Calculations on hexagonal Mg4CoCu (P6222) with PBE (remark: another spin order may be lower) yield a total magnetic moment per formula unit of 0.65 μB.